Computed values

petedunnite (CaZnSi2O6) (C2/c), (110) face, O termination above Zn
functional: r²SCAN
theoretical surface band gap: 4.47 eV

calcium nitride (R-3c), (01-12) face, Ca termination above N
functional: r²SCAN
theoretical surface band gap: 1.08 eV

Al1 Co1 Dy3 S7 (P6_3), (10-10) face, S termination above S and Dy
functional: r²SCAN
remark: 4f levels left out
theoretical surface band gap: 0.49 eV